| Compound | Symmetry | Theory | Result |
|---|---|---|---|
| hexagonal Sc3Pt2Au3 | No. 189 | r2SCAN | unit cell volume 147.9 Å³; number of atoms in the cell 8 |
| WFe2Pt | P4/mmm | r2SCAN | unit cell volume 53.76 Å³; number of formula units Z 1 |